{"formula": "L12 Ni3Si(111) deposited on rhombohedral YOF(0001)", "xc": "r2SCAN+rVV10 with HSE06 band edges", "remark": "this method failed a lab check: a barrier's change between two metals on one substrate", "E_c − E_F at the interface [eV]": 3.27, "E_F − E_v at the interface [eV]": 3.39}
{"formula": "Ba/ZnS(110)", "xc": "r2SCAN with HSE06 band edges", "remark": "this method failed a lab check: a barrier's change between two contacts on one III–V crystal; this method failed a lab check: a barrier's change between two nitrides or other such compounds on Si or Ge", "E_c − E_F at the interface [eV]": 1.10, "E_F − E_v at the interface [eV]": 2.26}